Formula, Symmetry, System, Method, Lattice thermal conductivity κL in the a direction [W/m·K], "κL,b [W/m·K]", Lattice thermal conductivity κl in the c direction [W/m·K]
Ba₃CoScO₆, No. 167, T = 600 K, r2SCAN+U, 2.6, 2.6, 6.1